DFT results

Calculations on hexagonal YbCuBi (space group P63/mmc, no. 194) with DFT-r2SCAN yield an energy above hull of 76 meV/atom, a cohesive energy of 3.27 eV/atom, a states at Fermi level of 0.24 per eV per atom, an unenhanced Sommerfeld coefficient of 1.74 mJ/(mol K²), a density of 10.37 g/cm³ and a formation energy with spin-orbit coupling of -0.490 eV/atom.
With DFT-r2SCAN, we obtain for orthorhombic BaAu2Ga (space group Pmmn, no. 59) an energy above hull of 88 meV/atom, a cohesive energy of 3.54 eV/atom, a states at Fermi level of 0.44 per eV per atom, an unenhanced Sommerfeld coefficient of 4.16 mJ/(mol K²), a density of 9.71 g/cm³ and a formation energy with spin-orbit coupling of -0.612 eV/atom.
Calculations on orthorhombic Sr2Zn5Si (space group Cmcm, no. 63) with DFT-r2SCAN yield an energy above hull of 72 meV/atom, a cohesive energy of 2.24 eV/atom, a states at Fermi level of 0.59 per eV per atom, an unenhanced Sommerfeld coefficient of 11.04 mJ/(mol K²) and a density of 5.25 g/cm³.
Calculations on hexagonal LaRhAs (space group P-6m2, no. 187) with DFT-r2SCAN yield an energy above hull of 25 meV/atom, a cohesive energy of 5.34 eV/atom, a states at Fermi level of 0.76 per eV per atom, an unenhanced Sommerfeld coefficient of 5.37 mJ/(mol K²) and a density of 7.96 g/cm³.